BaInSi (Imma) by DFT (r2SCAN) => shear elastic modulus 32.5 GPa, modulus of elasticity in tension 77.9 GPa, Poisson ratio (ν) 0.20, crystal density 5.35 g/cm3, bulk modulus B 42.9 GPa, universal anisotropic index 0.32
vacancy-ordered double perovskite rubidium hexaiodoplatinate(IV) by r2SCAN+rVV10 => shear elastic modulus 7.6 GPa, modulus of elasticity in tension 19.8 GPa, Poisson ratio (ν) 0.30, crystal density 5.36 g/cm3, bulk modulus B 16.1 GPa, universal anisotropic index 0.85
AlAu6La2 (P-3m1) by DFT (r2SCAN) => shear elastic modulus 24.0 GPa, modulus of elasticity in tension 66.7 GPa, Poisson ratio (ν) 0.39, crystal density 12.7 g/cm3, bulk modulus B 98.2 GPa, universal anisotropic index 0.61
CuLa2Pd3 (Pmm2) by DFT (r2SCAN) => shear elastic modulus 16.3 GPa, modulus of elasticity in tension 45.9 GPa, Poisson ratio (ν) 0.41, crystal density 8.28 g/cm3, bulk modulus B 81.5 GPa, universal anisotropic index 2.2
BMnSi (P2_1/m) by DFT (r2SCAN) => shear elastic modulus 159 GPa, modulus of elasticity in tension 381 GPa, Poisson ratio (ν) 0.20, crystal density 5.29 g/cm3, bulk modulus B 210 GPa, universal anisotropic index 0.53
O6Pd2Sr3 (C2/c) by DFT (r2SCAN) => shear elastic modulus 53.2 GPa, modulus of elasticity in tension 137 GPa, Poisson ratio (ν) 0.29, crystal density 6.12 g/cm3, bulk modulus B 107 GPa, universal anisotropic index 0.21
yttrium manganate (P6_3cm) by r2SCAN+U => shear elastic modulus 77.1 GPa, modulus of elasticity in tension 200 GPa, Poisson ratio (ν) 0.30, crystal density 5.12 g/cm3, bulk modulus B 162 GPa, universal anisotropic index 0.39 [experiment: density 5.14 g/cm³ (hexagonal, single crystal)]
Al2GdIr (Cmcm) by DFT (r2SCAN) => shear elastic modulus 50 GPa, modulus of elasticity in tension 128 GPa
CaZnO2 (Pna21) by DFT (r2SCAN) => shear elastic modulus 20.1 GPa, modulus of elasticity in tension 55.9 GPa, Poisson ratio (ν) 0.39, crystal density 4.04 g/cm3, bulk modulus B 66.5 GPa, universal anisotropic index 5.4
BPPt6Sr2 (R-3m) by DFT (r2SCAN) => shear elastic modulus 30.7 GPa, modulus of elasticity in tension 85.9 GPa, Poisson ratio (ν) 0.40, crystal density 12.9 g/cm3, bulk modulus B 137 GPa, universal anisotropic index 2.4
MgO8Si2V3 (C2/c) by r2SCAN+U => shear elastic modulus 112 GPa, modulus of elasticity in tension 282 GPa
Ba3SrNb2O9 (P63/m) by DFT (r2SCAN) => shear elastic modulus 38.8 GPa, modulus of elasticity in tension 102 GPa, Poisson ratio (ν) 0.31, crystal density 5.56 g/cm3, bulk modulus B 87.0 GPa, universal anisotropic index 0.22